Within r²SCAN+rVV10 with HSE06 band edges, P42/mnm MnF2(110) on P42/mnm SnO2(110) is found to have a barrier height for holes going from MnF2 to SnO2 of 0.969 eV and a barrier height for electrons going from SnO2 to MnF2 of 2.93 eV.
La2CoRuO8 (P-1, #2) was studied in r²SCAN+U, where its magnetization M equals 0.00 μB/atom.